| Crystal | Symmetry | Method | Energy above hull (E_hull) [meV atom⁻¹] | Atomization energy per atom [eV/atom] | Electronic density of states at the Fermi level N(E_F) [per eV per atom] | Unrenormalized Sommerfeld coefficient γ_0 [mJ/(mol K²)] | Crystal density [g/cm^3] | ΔE_f with SOC [eV/atom] |
|---|---|---|---|---|---|---|---|---|
| Mg6PdPt | R-3m | DFT-r2SCAN | 72 | 2.95 | 0.34 | 6.48 | 5.26 | -0.438 |
| Au₆NbHf | C2/m | DFT-r2SCAN | 95 | 4.41 | 0.52 | 9.92 | 17.03 | -0.270 |